Computed values

compound; space group; case; theory; peak thermoelectric power factor per relaxation time at 300 K [×10¹⁰ W/(m K² s)]; peak thermoelectric power factor per relaxation time at 600 K [×10¹⁰ W/(m K² s)]; peak thermoelectric power factor per relaxation time at 900 K [×10¹⁰ W/(m K² s)]
Sr3CaTi4O12; C2; electrons; r²SCAN + spin-orbit coupling; 28; 66; 92